Calculated properties

r²SCAN run on FeGa2Al6 in P-62m finished: ħω_p = 4.85 eV, √⟨v_F²⟩ = 7.84 ×10⁵ m/s, figure of merit ρ0λ = 17.4 ×10⁻¹⁶ Ω m², lowest Drude plasma frequency = 2.91 eV, max. plasma freq. = 7.32 eV, electrical resistivity times electron mean free path (ρ·λ) for transport along the best axis = 8.10 ×10⁻¹⁶ Ω m²
r²SCAN run on Y12Cu6Sn in Im-3 finished: ħω_p = 1.65 eV, √⟨v_F²⟩ = 1.88 ×10⁵ m/s, figure of merit ρ0λ = 38.4 ×10⁻¹⁶ Ω m²
r²SCAN run on Ag5Zn2In2 in P-1 finished: ħω_p = 6.80 eV, √⟨v_F²⟩ = 11.4 ×10⁵ m/s, figure of merit ρ0λ = 12.8 ×10⁻¹⁶ Ω m², lowest Drude plasma frequency = 6.40 eV, max. plasma freq. = 7.31 eV, electrical resistivity times electron mean free path (ρ·λ) for transport along the best axis = 11.0 ×10⁻¹⁶ Ω m²
r²SCAN run on Sc2HfCo2 in C2/c finished: ħω_p = 2.52 eV, √⟨v_F²⟩ = 2.40 ×10⁵ m/s, figure of merit ρ0λ = 19.7 ×10⁻¹⁶ Ω m², lowest Drude plasma frequency = 2.17 eV, max. plasma freq. = 2.95 eV, electrical resistivity times electron mean free path (ρ·λ) for transport along the best axis = 15.2 ×10⁻¹⁶ Ω m²
r²SCAN run on LaY2S3 in P-3m1 finished: ħω_p = 5.65 eV, √⟨v_F²⟩ = 7.55 ×10⁵ m/s, figure of merit ρ0λ = 12.5 ×10⁻¹⁶ Ω m², lowest Drude plasma frequency = 5.53 eV, max. plasma freq. = 5.89 eV, electrical resistivity times electron mean free path (ρ·λ) for transport along the best axis = 11.7 ×10⁻¹⁶ Ω m²
r²SCAN run on NaCl-type GaTe finished: ħω_p = 7.64 eV, √⟨v_F²⟩ = 12.4 ×10⁵ m/s, figure of merit ρ0λ = 10.5 ×10⁻¹⁶ Ω m²
r²SCAN run on Sr2RhZn3Ga4 in P-4m2 finished: ħω_p = 4.97 eV, √⟨v_F²⟩ = 6.56 ×10⁵ m/s, figure of merit ρ0λ = 14.6 ×10⁻¹⁶ Ω m², lowest Drude plasma frequency = 3.12 eV, max. plasma freq. = 5.67 eV, electrical resistivity times electron mean free path (ρ·λ) for transport along the best axis = 11.2 ×10⁻¹⁶ Ω m²
r²SCAN+rVV10 run on Bi3TeSe6 in P2_1/m finished: ħω_p = 1.80 eV, √⟨v_F²⟩ = 8.64 ×10⁵ m/s, figure of merit ρ0λ = 134 ×10⁻¹⁶ Ω m², lowest Drude plasma frequency = 0.16 eV, max. plasma freq. = 3.10 eV, electrical resistivity times electron mean free path (ρ·λ) for transport along the best axis = 45.3 ×10⁻¹⁶ Ω m²
r²SCAN run on BaSr2Al9 in R-3m finished: ħω_p = 3.83 eV, √⟨v_F²⟩ = 5.21 ×10⁵ m/s, figure of merit ρ0λ = 19.4 ×10⁻¹⁶ Ω m², lowest Drude plasma frequency = 3.82 eV, max. plasma freq. = 3.85 eV, electrical resistivity times electron mean free path (ρ·λ) for transport along the best axis = 18.8 ×10⁻¹⁶ Ω m²
r²SCAN run on Pt6Cu5Sn in Immm finished: ħω_p = 5.78 eV, √⟨v_F²⟩ = 7.00 ×10⁵ m/s, figure of merit ρ0λ = 10.9 ×10⁻¹⁶ Ω m², lowest Drude plasma frequency = 5.23 eV, max. plasma freq. = 6.35 eV, electrical resistivity times electron mean free path (ρ·λ) for transport along the best axis = 9.40 ×10⁻¹⁶ Ω m²
r²SCAN run on Ca2Au3Ga in Cm finished: ħω_p = 4.21 eV, √⟨v_F²⟩ = 5.33 ×10⁵ m/s, figure of merit ρ0λ = 16.6 ×10⁻¹⁶ Ω m², lowest Drude plasma frequency = 3.35 eV, max. plasma freq. = 5.04 eV, electrical resistivity times electron mean free path (ρ·λ) for transport along the best axis = 12.1 ×10⁻¹⁶ Ω m²
r²SCAN+rVV10 run on Sr2Ca4Sb3F2 in I4/mmm finished: ħω_p = 1.81 eV, √⟨v_F²⟩ = 2.75 ×10⁵ m/s, figure of merit ρ0λ = 44.3 ×10⁻¹⁶ Ω m², lowest Drude plasma frequency = 0.69 eV, max. plasma freq. = 2.17 eV, electrical resistivity times electron mean free path (ρ·λ) for transport along the best axis = 32.0 ×10⁻¹⁶ Ω m²
r²SCAN run on Nb2V3Ge in R-3m finished: ħω_p = 3.64 eV, √⟨v_F²⟩ = 2.90 ×10⁵ m/s, figure of merit ρ0λ = 11.3 ×10⁻¹⁶ Ω m², lowest Drude plasma frequency = 3.57 eV, max. plasma freq. = 3.78 eV, electrical resistivity times electron mean free path (ρ·λ) for transport along the best axis = 10.9 ×10⁻¹⁶ Ω m²
r²SCAN run on Ag5BiS6 in C2/m finished: ħω_p = 3.09 eV, √⟨v_F²⟩ = 4.20 ×10⁵ m/s, figure of merit ρ0λ = 23.1 ×10⁻¹⁶ Ω m², lowest Drude plasma frequency = 1.45 eV, max. plasma freq. = 3.72 eV, electrical resistivity times electron mean free path (ρ·λ) for transport along the best axis = 16.7 ×10⁻¹⁶ Ω m²
r²SCAN run on CaYIn4 in Pmmm finished: ħω_p = 4.65 eV, √⟨v_F²⟩ = 6.95 ×10⁵ m/s, figure of merit ρ0λ = 16.6 ×10⁻¹⁶ Ω m², lowest Drude plasma frequency = 4.20 eV, max. plasma freq. = 5.26 eV, electrical resistivity times electron mean free path (ρ·λ) for transport along the best axis = 13.5 ×10⁻¹⁶ Ω m²
r²SCAN run on NiIrAu in P4/nmm finished: ħω_p = 5.00 eV, √⟨v_F²⟩ = 4.20 ×10⁵ m/s, figure of merit ρ0λ = 9.28 ×10⁻¹⁶ Ω m², lowest Drude plasma frequency = 3.84 eV, max. plasma freq. = 5.48 eV, electrical resistivity times electron mean free path (ρ·λ) for transport along the best axis = 7.39 ×10⁻¹⁶ Ω m²
r²SCAN run on ScRh2Zn in P4/mmm finished: ħω_p = 5.04 eV, √⟨v_F²⟩ = 6.34 ×10⁵ m/s, figure of merit ρ0λ = 12.8 ×10⁻¹⁶ Ω m², lowest Drude plasma frequency = 4.45 eV, max. plasma freq. = 5.30 eV, electrical resistivity times electron mean free path (ρ·λ) for transport along the best axis = 12.1 ×10⁻¹⁶ Ω m²
r²SCAN run on Sc4Ni2Cu3 in P-3m1 finished: ħω_p = 3.60 eV, √⟨v_F²⟩ = 3.54 ×10⁵ m/s, figure of merit ρ0λ = 14.7 ×10⁻¹⁶ Ω m², lowest Drude plasma frequency = 3.22 eV, max. plasma freq. = 3.77 eV, electrical resistivity times electron mean free path (ρ·λ) for transport along the best axis = 13.4 ×10⁻¹⁶ Ω m²
r²SCAN run on Ti4MoRh3 in I4/mmm finished: ħω_p = 3.72 eV, √⟨v_F²⟩ = 3.77 ×10⁵ m/s, figure of merit ρ0λ = 14.2 ×10⁻¹⁶ Ω m², lowest Drude plasma frequency = 3.00 eV, max. plasma freq. = 4.03 eV, electrical resistivity times electron mean free path (ρ·λ) for transport along the best axis = 12.0 ×10⁻¹⁶ Ω m²
r²SCAN run on Sc2Ni2Al in Immm finished: ħω_p = 4.08 eV, √⟨v_F²⟩ = 4.10 ×10⁵ m/s, figure of merit ρ0λ = 13.2 ×10⁻¹⁶ Ω m², lowest Drude plasma frequency = 2.26 eV, max. plasma freq. = 5.41 eV, electrical resistivity times electron mean free path (ρ·λ) for transport along the best axis = 8.78 ×10⁻¹⁶ Ω m²
r²SCAN run on La2Rh3PtAs4 in P-4m2 finished: ħω_p = 3.18 eV, √⟨v_F²⟩ = 3.66 ×10⁵ m/s, figure of merit ρ0λ = 19.9 ×10⁻¹⁶ Ω m², lowest Drude plasma frequency = 2.06 eV, max. plasma freq. = 3.61 eV, electrical resistivity times electron mean free path (ρ·λ) for transport along the best axis = 15.6 ×10⁻¹⁶ Ω m²
r²SCAN run on LiHfAl6 in P4/mmm finished: ħω_p = 5.85 eV, √⟨v_F²⟩ = 7.97 ×10⁵ m/s, figure of merit ρ0λ = 12.3 ×10⁻¹⁶ Ω m², lowest Drude plasma frequency = 5.74 eV, max. plasma freq. = 6.07 eV, electrical resistivity times electron mean free path (ρ·λ) for transport along the best axis = 11.9 ×10⁻¹⁶ Ω m²
r²SCAN run on TiNb in Pmma finished: ħω_p = 3.80 eV, √⟨v_F²⟩ = 2.62 ×10⁵ m/s, figure of merit ρ0λ = 9.80 ×10⁻¹⁶ Ω m², lowest Drude plasma frequency = 2.20 eV, max. plasma freq. = 4.39 eV, electrical resistivity times electron mean free path (ρ·λ) for transport along the best axis = 7.26 ×10⁻¹⁶ Ω m²
r²SCAN run on Sr3In3Al in C2/m finished: ħω_p = 2.54 eV, √⟨v_F²⟩ = 3.48 ×10⁵ m/s, figure of merit ρ0λ = 29.4 ×10⁻¹⁶ Ω m², lowest Drude plasma frequency = 1.50 eV, max. plasma freq. = 3.60 eV, electrical resistivity times electron mean free path (ρ·λ) for transport along the best axis = 15.4 ×10⁻¹⁶ Ω m²